Calculations on Ca2Sn3O8 (C2/m) with r²SCAN yield a calcium phonon band centre of 220 cm-1, a tin phonon band centre of 210 cm-1 and an oxygen phonon band centre of 440 cm-1. With r²SCAN, we obtain for Sc2(HPO3)3 (P6_3/m) a scandium phonon band centre of 286 cm-1, a hydrogen phonon band centre of 1447 cm-1, a phosphorus phonon band centre of 592 cm-1 and an oxygen phonon band centre of 482 cm-1. With r²SCAN+U, we obtain for MnTiGeO6 (P4_2nm) a manganese phonon band centre of 337 cm-1, a titanium phonon band centre of 300 cm-1, a germanium phonon band centre of 264 cm-1 and an oxygen phonon band centre of 487 cm-1. Calculations on MgCd2O3 (Cc) with r²SCAN yield a magnesium phonon band centre of 350 cm-1, a cadmium phonon band centre of 120 cm-1 and an oxygen phonon band centre of 414 cm-1.